Calculated properties

r2SCAN+rVV10 gives C11H18N2O2 (P-1) an electrons per atom (filled shells, N 2p) of 3.9 and a band centre from the valence band top (filled shells, N 2p) of -4.96 eV.
r²SCAN gives Al1 Au1 Pd1 Zr1 (P6$_3$mc, hexagonal) an electrons per atom (filled shells, Zr 4d) of 2.9, a band centre from the Fermi level (filled shells, Zr 4d) of -2.69 eV, an electrons per atom (filled shells, Pd 4d) of 9.2, a band centre from the Fermi level (filled shells, Pd 4d) of -3.95 eV, an electrons per atom (filled shells, Au 5d) of 9.5 and a band centre from the Fermi level (filled shells, Au 5d) of -5.85 eV.
r²SCAN predicts that Au2 Ga1 Zn2 (Pmmn, orthorhombic) has an electrons per atom (filled shells, Ga 4p) of 2.7 and a band centre from the Fermi level (filled shells, Ga 4p) of -3.84 eV.
r2SCAN+rVV10 predicts that Ag1 P1 Se4 (C2/c, monoclinic) has an electrons per atom (filled shells, Ag 4d) of 9.8, a band centre from the valence band top (filled shells, Ag 4d) of -3.76 eV, an electrons per atom (filled shells, P 3p) of 3.0, an electrons per atom (filled shells, Se 4p) of 4.3 and a band centre from the valence band top (filled shells, Se 4p) of -3.35 eV.
r²SCAN predicts that chopinite Mg3(PO4)2 (P21/c) has an electrons per atom (filled shells, P 3p) of 1.0, a band centre from the valence band top (filled shells, P 3p) of -5.08 eV, an electrons per atom (filled shells, O 2p) of 5.2 and a band centre from the valence band top (filled shells, O 2p) of -2.70 eV.
r²SCAN predicts that C1 Cr2 (Pnnm, orthorhombic) has an electrons per atom (filled shells, Cr 3d) of 5.0, a band centre from the Fermi level (filled shells, Cr 3d) of -2.69 eV, an electrons per atom (filled shells, C 2p) of 3.4 and a band centre from the Fermi level (filled shells, C 2p) of -4.90 eV.
r²SCAN predicts that ThAgPO (P4/nmm) has an electrons per atom (filled shells, P 3p) of 4.0, a band centre from the valence band top (filled shells, P 3p) of -2.91 eV, an electrons per atom (filled shells, O 2p) of 4.7 and a band centre from the valence band top (filled shells, O 2p) of -5.35 eV.
r2SCAN+rVV10 gives Bi1 Te1 U1 (P4/nmm, tetragonal) an electrons per atom (filled shells, Bi 6s) of 1.7, a band centre from the Fermi level (filled shells, Bi 6s) of -10.96 eV, an electrons per atom (filled shells, Bi 6p) of 3.2, a band centre from the Fermi level (filled shells, Bi 6p) of -2.76 eV, an electrons per atom (filled shells, U 6d) of 2.3 and an electrons per atom (filled shells, U 5f) of 3.1.